Simulation summary

## Zr3TiZn8 (space group R3m)
CHGNet 0.3.0 (machine-learned potential) results
unit cell volume (hexagonal axes): 595.1 Å³
number of atoms in the cell: 36

## orthorhombic In3GaN4 (indium gallium nitride) (space group Pmn21, No. 31)
r2SCAN+rVV10 results
unit cell volume: 228.8 Å³
number of formula units Z: 2
volume per atom: 14.30 Å³

## orthorhombic Ga2SiSe4 (space group I222, No. 23)
r2SCAN meta-GGA results
unit cell volume: 376.3 Å³
number of formula units Z: 2
volume per atom: 26.88 Å³

## tetragonal SrCaZnN2 (strontium calcium zinc nitride) (space group I4mm, No. 107)
DFT (PBEsol) results
unit cell volume: 171.7 Å³
number of atoms in the cell: 10